First-principles data

Crystal & Space group & Functional & Result \\
\hline
tetragonal Hg3SnSeTe3 & P4/mmm & OFR2 & unit cell volume 217.8 Å³; number of formula units Z 1; volume per atom 27.22 Å³ \\
orthorhombic Co3B2 & Cmmm & r2SCAN meta-GGA & unit cell volume 85.20 Å³; number of atoms in the cell 10 \\